{"formula": "BaZnGa", "sg": "Pnma", "xc": "PBEsol", "electronic density of states near the Fermi level (within about 0.4 eV) [states/eV per atom]": 0.645}
{"formula": "MgMn5SSe5", "sg": "Cm", "xc": "N12", "remark": "not the ground state", "electronic density of states near the Fermi level (within about 0.4 eV) [states/eV per atom]": 0.715, "spin polarization near the Fermi level [%]": -18.55, "maximum local spin moment [Bohr magnetons]": 3.470}
{"formula": "Hf2Rh3", "sg": "I4/mmm", "xc": "LDA", "electronic density of states near the Fermi level (within about 0.4 eV) [states/eV per atom]": 0.625}
{"formula": "HfVSn", "sg": "I4/mmm", "xc": "HSE06", "electronic density of states near the Fermi level (within about 0.4 eV) [states/eV per atom]": 0.441}
{"formula": "Nb3MoN4", "sg": "P-6m2", "case": "neutral V_Mo defect, calculated in a cell of 32 atoms", "xc": "HSE06", "electronic density of states near the Fermi level (within about 0.4 eV) [states/eV per atom]": 0.218}
{"formula": "Ca2Ga5Al3", "sg": "P-4m2", "case": "neutral Al_Ga defect (site 3 of 4), calculated in a cell of 30 atoms", "xc": "r2SCAN", "electronic density of states near the Fermi level (within about 0.4 eV) [states/eV per atom]": 0.231}
{"formula": "MnFe2Si", "sg": "Fm-3m", "case": "Sn_Mn defect, 1 out of 8", "xc": "PBEsol", "electronic density of states near the Fermi level (within about 0.4 eV) [states/eV per atom]": 0.747, "spin polarization near the Fermi level [%]": 79.19, "total spin moment per cell [Bohr magnetons]": 21, "maximum local spin moment [Bohr magnetons]": 2.543}
{"formula": "TiSn3S5Se3", "sg": "P1", "case": "neutral V_Se defect (site 1 of 3), calculated in a cell of 24 atoms", "xc": "HISS", "electronic density of states near the Fermi level (within about 0.4 eV) [states/eV per atom]": 0.029}